First-principles data

GGA-PBEsol predicts that hexagonal BaNi [P6₃/mmc, No. 194] has a volume of the unit cell (4 atoms) of 103.0 Å³ and a volume per atom of 25.74 Å³.
r2SCAN+rVV10 gives orthorhombic BaLa₃Ga₄ [Pmmm, No. 47] a volume of the unit cell (8 atoms) of 239.4 Å³.
r²SCAN predicts that tetragonal La₂Ir₄GeP₃ [P4̄m2, No. 115] has a volume of the unit cell of 173.3 Å³, a number of formula units Z of 1 and a volume per atom of 17.33 Å³.
PET-MAD-S 1.6+D3(BJ) (machine-learned potential) gives monoclinic ordered Al₀.₇₅Ga₀.₂₅P₀.₂₅As₀.₇₅ [Cm, No. 8] a volume of the unit cell of 351.5 Å³ and a number of atoms in the cell of 16.
r²SCAN gives rhombohedral YZrP₂ [R3̄m, No. 166] a volume of the unit cell (hexagonal axes) of 245.2 Å³, a number of formula units Z of 3 and a volume per atom of 20.43 Å³.
GGA-PBEsol gives orthorhombic Y₃Ge₅ a volume of the unit cell (64 atoms) of 1329 Å³.
LDA gives orthorhombic Sc₂SeSCl₂ [Pmm2, No. 25] a volume of the unit cell of 134.3 Å³ and a number of formula units Z of 1.
r2SCAN+rVV10 gives rhombohedral NaDyIn₂Cl₆ [R3, No. 146] a volume of the unit cell (hexagonal axes, 30 atoms) of 851.4 Å³.
GGA-PBEsol gives HgZnSnS4 [I-4] a volume of the unit cell (14 atoms) of 332.7 Å³.
PET-OMat-S (machine-learned potential) gives rhombohedral Li₄BaBi₂ [R3̄m, No. 166] a volume of the unit cell (hexagonal axes, Z = 3) of 555.2 Å³.
vdW-DF-cx predicts that OsOI2 [Immm] has a volume of the unit cell (Z = 2) of 190.6 Å³ and a volume per atom of 23.82 Å³.
r²SCAN gives hexagonal MgTaN₂ [P6₃/mmc, No. 194] a volume of the unit cell of 82.64 Å³ and a number of formula units Z of 2.